crystal	symmetry	case	theory	Drude plasma energy ħω_p [eV]
NTaTi	P3m1	-	r2SCAN, from the optical spectrum	3.37
Sn4TcZn	I4/mcm	-	r2SCAN, from the optical spectrum	2.50
CHf2Se	P6_3/mmc	wavelength: 633, thickness: 10	r2SCAN+rVV10, from the optical spectrum	3.26
MgN20Sc5Ti13	P1	wavelength: 633, thickness: 10	r2SCAN, from the optical spectrum	3.03
Ge5K20NaO4	F-43m	-	r2SCAN, from the optical spectrum	1.64